formula, symmetry, functional, result
Ba2Pd4AuSb3, P-4m2, r²SCAN, imaginary part of the interband dielectric function at 3 eV 8.0; imaginary part of the interband dielectric function at 5 eV 6.7
Ir5Y2P2, No. 123, r²SCAN, "absorption cross section per particle volume (C_abs/V) for a small sphere immersed in water, 400 to 700 nm 11 μm²/μm³; absorption cross section per particle volume (C_abs/V) for a small sphere immersed in water, 700 to 1350 nm 3.4 μm²/μm³"